{"formula": "HfTa4C2N2", "sg": "C2/m", "xc": "SG4", "unit cell volume (18 atoms) [Å³]": 214.4}
{"formula": "LaAlCO", "sg": "#129", "xc": "DFT-r2SCAN", "unit cell volume (8 atoms) [Å³]": 121.2, "volume per atom [Å³]": 15.15}
{"formula": "In3O5", "sg": "#2", "xc": "DFT-r2SCAN", "cell volume V [Å³]": 878.1, "number of formula units Z": 8}
{"formula": "LiNaMoSe4", "sg": "#82", "xc": "DFT-PBEsol", "volume of the conventional unit cell (14 atoms) [Å³]": 434.4}